DFT results

Task: estimate the r²SCAN+rVV10 result for Li2BeSiTe4 (space group I-4, tetragonal).
Answer: root-mean-square displacement of lithium along the c axis at 298 K 0.184 Å, u_rms of Li perpendicular to c at 298 K 0.154 Å, root-mean-square displacement of beryllium along the c axis at 298 K 0.125 Å, u_rms of Be perpendicular to c at 298 K 0.128 Å, root-mean-square displacement of silicon along the c axis at 298 K 0.108 Å and u_rms of Si perpendicular to c at 298 K 0.111 Å

Q: What does r²SCAN+rVV10 give for Cs7Cd3Br13 (space group I4/mcm, tetragonal)?
A: The root-mean-square displacement of cesium along the c axis at 298 K is 0.175 Å, the u_rms of Cs perpendicular to c at 298 K is 0.208 Å, the root-mean-square displacement of cadmium along the c axis at 298 K is 0.143 Å, the u_rms of Cd perpendicular to c at 298 K is 0.174 Å, the root-mean-square displacement of bromine along the c axis at 298 K is 0.186 Å and the u_rms of Br perpendicular to c at 298 K is 0.205 Å.

Q: What does r2SCAN give for beta-dipotassium sulfate?
A: The root mean square displacement (RMSD) of O along the crystallographic a axis at 298 K is 0.147 Å, the rms vibrational amplitude of O in the b direction at 298 K is 0.151 Å and the root-mean-square displacement of oxygen along the c axis at 298 K is 0.148 Å.

Q: What does r2SCAN give for AgPdInO4 (space group Imma, orthorhombic)?
A: The root mean square displacement (RMSD) of Ag along the crystallographic a axis at 298 K is 0.114 Å, the rms vibrational amplitude of Ag in the b direction at 298 K is 0.110 Å, the root-mean-square displacement of silver along the c axis at 298 K is 0.110 Å, the root mean square displacement (RMSD) of Pd along the crystallographic a axis at 298 K is 0.061 Å, the rms vibrational amplitude of Pd in the b direction at 298 K is 0.069 Å and the root-mean-square displacement of palladium along the c axis at 298 K is 0.065 Å.

Task: estimate the r2SCAN result for Ba3MgRu2O9 (space group P-3m1, trigonal).
Answer: root-mean-square displacement of barium along the c axis at 298 K 0.071 Å, u_rms of Ba perpendicular to c at 298 K 0.071 Å, root-mean-square displacement of magnesium along the c axis at 298 K 0.072 Å, u_rms of Mg perpendicular to c at 298 K 0.073 Å, root-mean-square displacement of ruthenium along the c axis at 298 K 0.051 Å and u_rms of Ru perpendicular to c at 298 K 0.052 Å

Task: estimate the r2SCAN result for pyroxene CaZnGe2O6.
Answer: root mean square displacement (RMSD) of Ca along the crystallographic a axis at 298 K 0.094 Å, rms vibrational amplitude of Ca in the b direction at 298 K 0.081 Å, root-mean-square displacement of calcium along the c axis at 298 K 0.084 Å, root mean square displacement (RMSD) of Zn along the crystallographic a axis at 298 K 0.084 Å, rms vibrational amplitude of Zn in the b direction at 298 K 0.085 Å and root-mean-square displacement of zinc along the c axis at 298 K 0.076 Å

Q: What does r2SCAN give for Cu2ZnSiTe2S2 (space group Fmm2, orthorhombic)?
A: The root mean square displacement (RMSD) of S along the crystallographic a axis at 298 K is 0.098 Å, the rms vibrational amplitude of S in the b direction at 298 K is 0.096 Å and the root-mean-square displacement of sulfur along the c axis at 298 K is 0.096 Å.

Q: What does r²SCAN+U+rVV10 give for nickelous sulfate (space group P21/m, monoclinic)?
A: The root mean square displacement (RMSD) of O along the crystallographic a axis at 298 K is 0.087 Å, the rms vibrational amplitude of O in the b direction at 298 K is 0.095 Å and the root-mean-square displacement of oxygen along the c axis at 298 K is 0.112 Å.